Calculated properties

crystal & symmetry & functional & max. spin moment in a sphere (excl. 4f moments) [μB] \\
\hline
orthorhombic AlCo$_{2}$Tb$_{2}$ & Immm & DFT (r2SCAN) & 1.19 \\
tetragonal Ge$_{2}$Mn$_{2}$Nd & I4/mmm & DFT (r2SCAN) & 3.64 \\